First-principles data

Q: What does r2SCAN+rVV10 give for La3SbS6 (space group Cmc21)?
A: The density ρ is 4.48 g/cc, the energy above the convex hull of competing phases is 49 meV per atom and the cohesive energy (E_coh) is 5.33 eV/atom.

Q: What does r2SCAN meta-GGA give for AgMg2InSe4 (space group Pmn21)?
A: The density ρ is 4.49 g/cc, the energy above the convex hull of competing phases is 7 meV per atom and the cohesive energy (E_coh) is 3.35 eV/atom.

Q: What does r2SCAN meta-GGA give for Y4Au2InGa (space group R-3m)?
A: The density ρ is 8.068 g/cc, the average distance from each atom to its closest neighbor is 3.081 Å, the lattice parameter along the a axis is 5.140 Å, the lattice constant c is 25.21 Å and the ⟨d⟩ from the Au site to its 14 NNs is 3.364 Å.

Q: What does r2SCAN+rVV10 give for CuNiFeS4 (space group C2/m)?
A: The density ρ is 4.21 g/cc, the cohesive energy (E_coh) is 4.16 eV/atom and the DOS at E_F is 0.347 per eV per atom.

Task: estimate the r2SCAN+rVV10 result for amorphous Ta61Hf39 oxide (remark: a learned potential made the glass).
Answer: density ρ 8.014 g/cc, tensile modulus 109.155 GPa, average number of nearest neighbors per cation 5.898, average bond distance 2.020 Å and formation energy -3.259 eV/atom

Q: What does r2SCAN+rVV10 give for La2NiCuBi4 (space group P-4m2)?
A: The density ρ is 9.83 g/cc.

Task: estimate the r2SCAN+U+rVV10 result for Ni2CrCl6 (space group C2/m).
Answer: density ρ 3.39 g/cc and energy above the convex hull of competing phases 31 meV per atom

Q: What does r2SCAN meta-GGA give for Rh3Te2 (space group Cmcm)?
A: The density ρ is 10.39 g/cc, the energy above the convex hull of competing phases is 36 meV per atom, the cohesive energy (E_coh) is 4.45 eV/atom and the DOS at E_F is 0.62 per eV per atom.